Crystal & Space group & Theory & Atomic volume [A^3/atom] \\
\hline
monoclinic MoSn$_2$Se$_6$ & No. 12 & rVV10 & 25 \\
trigonal Ge$_3$C & No. 164 & DFT (PBEsol) & 17 \\